At the DFT-r2SCAN level, CsRbCdF4 (I4mm) shows a mean electron mass of 0.51 electron masses.

At the r2SCAN+rVV10 level, BaTcO4Br (C2/m) shows a distance to the next valence band of 0.38 eV.

At the PBEsol+DMFT level, Co2Mn3O8 (C2/m) shows a largest lasting moment of a d shell in the paramagnet of 2.938 μB and a largest instantaneous moment of a d shell of 3.129 μB.

At the r2SCAN+rVV10 level, cubic Cs3Sb (Fm-3m) shows a distance to the next valence band of 0.00 eV.

At the DFT-r2SCAN level, CdZn4Se4S (Imm2) shows a largest Pockels coefficient of 3.07 pm/V, a largest n3r of 47.8 pm/V and a largest n3r over the permittivity along the field of 5.04 pm/V.

According to r2SCAN+rVV10, C10H15Br2Cl3O (P21) has a shear modulus of 4.9 GPa, a Young's modulus of 12.8 GPa, a Poisson ratio of 0.32, a density of 1.94 g/cm³, a hydrostatic bulk modulus of 11.6 GPa and a universal anisotropy index of 1.1.

According to DFT-r2SCAN, Ca6N3I2Br (P-3m1) has a hole mass (in the ab plane) of 3.6 m_e and a hole mass (along c) of 19 m_e.

At the DFT-r2SCAN level, BiB2O4F (P3_2) shows an electronic permittivity of 3.62, an ionic permittivity of 10.4, a refractive index of 1.90, a birefringence of 0.032, a reflectance below the gap of 0.097 and an electronic polarisability of 9.40 Å³ per formula unit.

According to r2SCAN+U, SrZnNi(PO4)2 (P-1) (at 300 K) has a lattice thermal conductivity of 2.8 W/(m K), an isotopically pure lattice thermal conductivity of 2.8 W/(m K), a lattice thermal conductivity in 100 nm grains of 2.0 W/(m K), a lattice thermal diffusivity of 1.2 mm²/s, an isochoric heat capacity of 2.41 MJ/(m³ K) and a heat capacity weighted anharmonic linewidth percent of frequency of 2.5.

At the r2SCAN+rVV10 shifted to the HSE06 gap level, C4H6N2O4S (P-1) shows an onset of direct absorption at 1 per μm of 4.02 eV, a theoretical onset above band gap of 0.15 eV, an onset of direct absorption at 10 per μm of 4.91 eV, a direct absorption at 589 nm of 0.00 per μm and an efficiency of an ideal solar cell 0.5 μm thick by direct absorption of 0.0 %.

At the r2SCAN-L level, F (Fmmm) (at 1 GPa) shows a theoretical smallest direct gap of 2.945 eV.

At the DFT-HSE06 level, a randomly substituted solid solution of (GdxY1−x)2Ti2O7 (x = 0.125) (Fd-3m) shows a theoretical band gap of 4.48 eV.

At the r2SCAN+rVV10 level, a La3TiBi5(0001) slab (P6_3/mcm) (half a plane of TiBi2 termination above La3Bi3) shows a surface energy of 0.97 J/m².

At the DFT-HSE06 level, Ba2LaTaO6 (C2/m) (-0.5% uniaxial strain along [100]) shows a theoretical band gap of 5.07 eV.

At the DFT-r2SCAN level, Ti3Fe2Ga3 (P-62m) shows a states at the Fermi level per eV per atom of its element (Ti 3d) of 0.61, a states at the Fermi level per eV per atom of its element (Fe 3d) of 0.89, a states at the Fermi level per eV per atom of its element (Ga 4s) of 0.035 and a states at the Fermi level per eV per atom of its element (Ga 4p) of 0.24.

At the DFT-r2SCAN level, MgPdIn5 (P4/mmm) shows a volume of 23.1 Å³ per atom.

According to r2SCAN+rVV10 shifted to the HSE06 gap, KZnAs (P63/mmc) has a refractive index at long wavelengths of 2.81, an electronic permittivity of 7.87, a refractive index at 589 nm of 3.05, a birefringence at long wavelengths of 0.856, a birefringence at 589 nm of 0.976 and an onset of direct absorption at 1 per μm of 1.26 eV.

According to DFT-r2SCAN, Zn5TeSe4 (I-4) has an electronic permittivity by r2SCAN of 6.72.

Experiment gives MnS2 (Pa-3) a = 6.1 Å (cubic). According to DFT-HSE06, hauerite (manganese disulfide) (Pa-3) has a lattice constant a of 6.106 Å.

At the DFT-r2SCAN level, La2Pd2GeAs (P-6m2) shows a shear modulus of 33.2 GPa, a Young's modulus of 89.3 GPa, a Poisson ratio of 0.34, a density of 7.74 g/cm³, a hydrostatic bulk modulus of 91.2 GPa and a universal anisotropy index of 0.23.

According to r2SCAN and r2SCAN+rVV10, Rb2AgNbS4 (Fddd) has an electronic permittivity of 4.03, an ionic permittivity of 2.63, a refractive index of 2.01, a birefringence of 0.301, a reflectance below the gap of 0.112 and an electronic polarisability of 27.7 Å³ per formula unit.

According to DFT (LDA), a (100) film of MgScZr (about 8 Å thick, with Li for the outermost Mg) has a density of states within about 0.2 eV of the Fermi level of 1.058 states/eV per atom.

At the DFT-PBEsol level, CuAlSnS4 (I-4) (on the lattice of CuAlSnSe4) shows a lowest optical phonon at the zone centre (negative if imaginary) of 80.00 cm⁻¹.

According to DFT-r2SCAN, RhCuZn2 (Fm-3m) (remark: elastically unstable) has an elastic constant (C11) of 149 GPa, an elastic constant (C12) of 174 GPa and an elastic constant (C44) of 97.3 GPa.

At the DFT-HSE06 level, a silicon-on-sulfur antisite defect in HP2-silicon disulfide (site 4e at 0.41 0.14 0.58) shows a transition level above valence band (+2/+1) of 0.97 eV, a transition level below conduction band (+2/+1) of 2.89 eV, a transition level above valence band (+1/0) of 1.22 eV, a transition level below conduction band (+1/0) of 2.64 eV, a transition level above valence band (0/-1) of 2.87 eV and a transition level below conduction band (0/-1) of 0.99 eV.

According to DFT-r2SCAN, Y4TeSeS2 (P2/m) has a volume of 23.9 Å³ per atom.

At the DFT-r2SCAN level, Ca6Sn2NF (Fm-3m) shows a bulk modulus of 50 GPa.

According to GLLB-SC, Cd3GeS3Te (Amm2) (-3% biaxial strain in the (001) plane) has a theoretical smallest direct gap of 2.109 eV.

At the r2SCAN+rVV10 level, Ba2Pd4GeBi3 (P-4m2) shows a quadrupole coupling size (Ge) of 44.2 MHz and a highest NQR line (Ge) of 7.37 MHz.

At the DFT-r2SCAN level, SmPtF7 (P2_1/c) (remark: 4f levels left out) shows an energy above hull of 0.0 meV/atom, a density of 6.04 g/cm³ and a formation energy with spin-orbit coupling of -2.854 eV/atom.

Experimentally, Gd2O3 (cubic, Ia-3) has a band gap of 5.4 eV. According to DFT-HSE06, gadolinium oxide (C2/m) has a theoretical band gap of 5.41 eV.

At the PET-MAD-S 1.6 (machine-learned potential) level, Zn3Cd3Se2Te4 (P3m1) shows an energy of formation of -0.60 eV per atom.